DFT results

formula, symmetry, system, method, remark, result
Sr2RhPdBi4, Amm2, -, r2SCAN+rVV10, -, calculated band gap with spin-orbit coupling 0.00 eV
Fe₃O₂F₄, C2, -, r2SCAN+U, -, other spins edge below the valence band top 1.21 eV; other spins edge above the conduction band bottom 0.17 eV
calcium selenate, I4₁/amd, -, PET-OMAD-S (machine-learned potential), -, shear modulus (Hill average) 30.50 GPa; Young's modulus (Hill average) 80.05 GPa; elastic constant C11 124.0 GPa; elastic constant C12 20.52 GPa; elastic constant C13 47.34 GPa; elastic constant C33 185.3 GPa
MgZnScAlSe5, R3m, -, HSE06 hybrid DFT, -, calculated band gap 0.96 eV
YAsO₃, P2₁/m, -, r2SCAN meta-GGA, -, energy above hull 88 meV/atom; cohesive energy 5.68 eV/atom; density 5.60 g/cm³
AuNa₄IBrCl, P2/m, -, r2SCAN meta-GGA, without LO-TO splitting, top optical phonon 197 cm-1
Cu₂BiF₈, I222, -, r2SCAN+U, -, states at the Fermi level 0.11 per eV per atom
Li₂CsBrCl₂, Cmcm, -, r2SCAN+rVV10, -, quadrupole coupling size (Li) 0.101 MHz; highest NQR line (Li) 0.056 MHz; field gradient Vzz (Br) -3.22 ×10²¹ V/m²; field gradient's asymmetry (Br) 0.38; quadrupole coupling size (Br) 24.0 MHz; highest NQR line (Br) 12.3 MHz
ScRh/InAs (001), -, -, r2SCAN meta-GGA, -, interface energy 0.25 J/m²
ZnHf₅Sb₃, P6₃/mcm, -, r2SCAN meta-GGA, -, "rms displacement at 298 K (Hf, c) 0.068 Å; rms displacement at 298 K (Hf, perpendicular to c) 0.071 Å; rms displacement at 298 K (Zn, c) 0.083 Å; rms displacement at 298 K (Zn, perpendicular to c) 0.072 Å; rms displacement at 298 K (Sb, c) 0.073 Å; rms displacement at 298 K (Sb, perpendicular to c) 0.068 Å"
V3MoO6, R3, -, r2SCAN+U, -, volume 10.6 Å³/atom
Fe₂BaSe₃, Pmc2₁, -, r2SCAN+rVV10 shifted to the HSE06 gap, -, refractive index at 589 nm (along a) 4.33; refractive index at 589 nm (along b) 4.09; refractive index at 589 nm (along c) 3.04
Pt₂CuSe₄, P2/m, -, r2SCAN+rVV10, -, density 8.96 g/cm³; energy above competing phases 18 meV/atom; cohesive energy 4.25 eV/atom
ZrNb14W, Cmmm, -, r2SCAN meta-GGA, -, resistivity times mean free path along worst axis 7.29 ×10⁻¹⁶ Ω m²
Cd₂Zn₂MgTe₅, P1, -, DFT-LDA, -, mean electron mass 0.09 m_e
I-42d AgAlS2(110) on F-43m ZnS(110), -, -, r2SCAN+rVV10 with dielectric-dependent hybrid r2SCAN band edges, this method missed its lab check, valence offset (film less substrate) 0.26 eV; conduction offset (film less substrate) 0.10 eV
C₁₀H₁₀N₁₂O₂Zn, P2₁/c, -, r2SCAN+rVV10, -, "electrons per atom (filled shells, Zn 3d) 10; band centre from the valence band top (filled shells, Zn 3d) -4.15 eV; electrons per atom (filled shells, C 2p) 2.6; band centre from the valence band top (filled shells, C 2p) -5.54 eV; electrons per atom (filled shells, O 2p) 5.1; band centre from the valence band top (filled shells, O 2p) -3.89 eV"
bismuth-I, -, holes, HSE06+SOC, -, Seebeck coefficient at 600 K (doping 1e+18 per cm³) -46 μV/K; Seebeck coefficient at 600 K (doping 1e+19 per cm³) -20 μV/K; Seebeck coefficient at 600 K (doping 1e+20 per cm³) 177 μV/K; Seebeck coefficient at 600 K (doping 1e+21 per cm³) 120 μV/K
Mn₂EuP₂, P3̄m1, constrained to the EuMn₂As₂ lattice, r2SCAN meta-GGA, doubtful; without LO-TO splitting, top optical phonon 253 cm-1
Al₂NbTi, P4/mmm, periodic 2/2 multilayer, BEEF-vdW, -, volume 16.5 Å³/atom
PdTiSe2, P21/c, -, r2SCAN+rVV10, -, energy of formation -0.87 eV/atom
Cu₃NiY₂Ge₄, P4̄m2, -, r2SCAN meta-GGA, -, colour CIELAB (L*) 77; colour CIELAB (a*) 1; colour CIELAB (b*) 1; colour CIELAB (C*) 1
VNp₂Na₃N₆, C2/m, -, HSE06 hybrid DFT, -, calculated band gap 1.41 eV
Cr₂ReO₆(100) surface, P4₂/mnm, slab thickness = 4.5 Å, r2SCAN+rVV10, -, net moment 0.78 μB/atom